Crystal, Space group, Functional, Result
CsLuCdTe₃, Cmcm, HSE06, unit-cell volume 910.3 Å³; number of atoms in the cell 24
Mn₂FeAlO₆, P1, r2SCAN+U, volume of the conventional unit cell 98.30 Å³; number of formula units Z 1
Ti₃WZn₂, P4/mmm, HSE06, cell volume (Z = 1) 94.52 Å³
TaNbC₂, Fd3̄m, PET-MAD-S 1.6 (machine-learned potential), volume of the unit cell 717.9 Å³; number of atoms in the cell 64
Sr₆TiO₈, Fm3̄m, rigid-ion Morse (force field), unit cell volume (60 atoms) 1033 Å³; volume per atom 17.22 Å³
Cs2PdO2, Cmc21, r2SCAN0, unit cell volume (Z = 4) 408.2 Å³
TaVN, P4/nmm, PET-OMat-S (machine-learned potential), unit cell volume 70.54 Å³; number of formula units Z 2
rhombohedral CdSnO₃, -, PBEsol, unit-cell volume (hexagonal axes) 387.7 Å³; number of formula units Z 6
KCo₃O₆, P3̄1m, r2SCAN, cell volume (10 atoms) 129.5 Å³
ZrNb, Fd-3m, MACE-MPA-0 (machine-learned potential), unit cell volume (16 atoms) 327.8 Å³; volume per atom 20.49 Å³
ZnGeHf₂O₆, R3, PBEsol, unit cell volume (hexagonal axes) 360.9 Å³; number of atoms in the cell 30; volume per atom 12.03 Å³
VO₂F, Cc, r2SCAN, unit cell volume 194.1 Å³; number of formula units Z 4
Rb₂KAg₃C₆, C2/m, TM, unit-cell volume 601.1 Å³; number of atoms in the cell 24
stannite-type Cu₂MnSnSe₄, -, PBE, volume of the conventional unit cell (Z = 2) 388.1 Å³; volume per atom 24.25 Å³
CaPt2Zn3, P6/mmm, r2SCAN, unit cell volume (6 atoms) 104.0 Å³
Co₂PdNi₄, R3̄m, EAM (force field), unit cell volume (hexagonal axes) 245.0 Å³; number of formula units Z 3
LuCo₆Ge₆, P6/mmm, r2SCAN, cell volume V 169.3 Å³; number of atoms in the cell 13; volume per atom 13.02 Å³
In4N2AsSb, Pmm2, HSE06, conventional cell volume (Z = 1) 179.3 Å³
BiAsO₄, P2₁/c, r2SCAN+rVV10, unit cell volume (Z = 4) 318.5 Å³; volume per atom 13.27 Å³
calciotantite (CaTa₄O₁₁), -, RPBE, unit cell volume 430.1 Å³; number of atoms in the cell 32; volume per atom 13.44 Å³
Cd₄S₃Se, P3m1, PBEsol, unit cell volume 205.1 Å³; number of formula units Z 1; volume per atom 25.64 Å³
double perovskite Sr₂AlTaO₆, -, HSE06, unit cell volume 471.7 Å³; number of atoms in the cell 40
C15 ZrZn₂, -, SCAN, unit-cell volume 390.5 Å³; number of formula units Z 8
Ra6ThO8, Fm-3m, r2SCAN, volume of the unit cell 1441 Å³; number of atoms in the cell 60